Computed values

When CuCd2GaSe4 (I-42m) is calculated with DFT-r2SCAN, the hole Fröhlich coupling constant is 0.84 and the Frohlich parameter (electron) is 0.22.